Calculated properties

Hg₃SiSe₂F₆ in #164; r2SCAN+rVV10; EFG asymmetry (Si): 0.00; main component V_zz of the EFG tensor at Se: -7.30 ×10²¹ V/m²; EFG asymmetry (Se): 0.00; main component V_zz of the EFG tensor at F: 11.6 ×10²¹ V/m²; EFG asymmetry (F): 0.20
La₂PSb in #123, lattice fixed to that of La₂AsSb; PET-OMat-S (machine-learned potential) (remark: without LO-TO splitting); highest-frequency Γ mode without LO–TO splitting: 147 cm-1
(101̄7)-oriented Ba₃Gd₄O₉ surface in #155; r2SCAN meta-GGA; γ_surf: 0.95 J m-2
InSbS₃ in #62, native In interstitial (Inᵢ), under the most favorable growth conditions for the defect; r2SCAN+rVV10 with HSE06 band edges (remark: further charges may be stable); formation energy ΔE_f with the Fermi level at the center of the bandgap: 0.94 eV